Ca2Ga (Pnma, #62) by r2SCAN => stiffness coefficient c44 21.7 GPa, stiffness coefficient c55 12.4 GPa, stiffness coefficient c66 24.7 GPa
MgV8O20 (Pm, #6) by r2SCAN+U+rVV10 => stiffness coefficient c11 121 GPa, stiffness coefficient c12 56.3 GPa, stiffness coefficient c13 24.1 GPa, stiffness coefficient c22 204 GPa, stiffness coefficient c23 32.3 GPa, stiffness coefficient c33 58.8 GPa